Crystal	Space group	Theory	Highest vibration at Γ, with the longitudinal shift [cm⁻¹]
MnGa2Se4	I-4	r²SCAN+rVV10, with HSE06's ε∞	278